r2SCAN+U+rVV10 gives Mn2HgTlCl8 (P-1) a volume of the conventional unit cell (12 atoms) of 303.1 Å³ and a volume per atom of 25.26 Å³.